DFT results

CsCl-type RhAl, uniaxial strain ∥ [110]: -1% by PBEsol (remark: without LO-TO splitting) => highest zone-center phonon 300 cm-1
CdZn4SeTe4 [R3m] by PET-OMAD-S+D3(BJ) (machine-learned potential) (remark: without LO-TO splitting) => highest zone-center phonon 229 cm-1
Ti<sub>2</sub>MoSi<sub>2</sub> [C2/m, no. 12] by PET-MAD-S 1.6 (machine-learned potential) (remark: doubtful: it relaxed to a cell whose proportions differ from the given one's by over 8%; without LO-TO splitting) => highest zone-center phonon 406 cm-1
PtPdNi<sub>4</sub> [F-43m, no. 216] by r2SCAN (remark: without LO-TO splitting) => highest zone-center phonon 378 cm-1
NaCaLaBr<sub>6</sub> [P3, no. 143], keeping the NaSrLaBr<sub>6</sub> lattice by MACE-MPA-0 (machine-learned potential) (remark: without LO-TO splitting) => highest zone-center phonon 135 cm-1
CsIrSe<sub>2</sub> [P6<sub>3</sub>/mmc, no. 194] by PET-MAD-S 1.6 (machine-learned potential) (remark: without LO-TO splitting) => highest zone-center phonon 207 cm-1
YNbN<sub>2</sub> [P6<sub>3</sub>/mmc, no. 194], ε<sub>biax</sub> = +3% in the (0001) plane by PBEsol (remark: without LO-TO splitting) => highest zone-center phonon 647 cm-1
γ-CsPbI3 [Pnma], -2.4% uniaxial strain along [100], other dimensions held by PBEsol (remark: without LO-TO splitting) => highest zone-center phonon 118 cm-1